barium chromium oxide (BaCr2O5) [Pmmn], uniaxial strain ε = +4.5% along [001]
functional: HSE06
maximum first-shell bond length around oxygen: 1.993 Å
mean transverse strain ε_trans: -1.007 %